Q: What does r2SCAN give for Bi3O4Cl in P4/mmm?
A: The lowest zone-center optical phonon frequency (negative if imaginary) is 53.99 1/cm, the relative permittivity ε_r (electronic contribution, averaged over directions) is 5.675 and the long-wavelength refractive index n_∞ averaged over polarisation directions is 2.382.

Task: estimate the rVV10 result for ordered MoSSe0.5Te0.5 in Cm (-1% biaxial strain in the (100) plane).
Answer: lowest zone-center optical phonon frequency (negative if imaginary) 105.2 1/cm

Task: estimate the PBEsol result for YRu2GeSi in I4mm.
Answer: lowest zone-center optical phonon frequency (negative if imaginary) 129.3 1/cm

Q: What does vdW-DF3-opt1 give for germanium tetrafluoride in I-43m (at 2 GPa)?
A: The lowest zone-center optical phonon frequency (negative if imaginary) is 158.5 1/cm.